formula  symmetry  case  theory  result
Lu8Te  P-62m  -  r²SCAN  K0 52 GPa
Ca3Pd2Ge7  Cmmm  -  r²SCAN  volume per atom 20.3 A^3/atom
Mg2OS  Pmmn  electrons  HSE06+SOC  thermoelectric power at room temperature and a carrier density of 1e+18 cm⁻³ -437 uV/K; thermoelectric power at room temperature and a carrier density of 1e+19 cm⁻³ -246 uV/K; thermoelectric power at room temperature and a carrier density of 1e+20 cm⁻³ -93 uV/K; thermoelectric power at room temperature and a carrier density of 1e+21 cm⁻³ -25 uV/K
Rb3La2AcSe6  C2/m  -  r²SCAN+rVV10  VB1–VB2 splitting 0.00 eV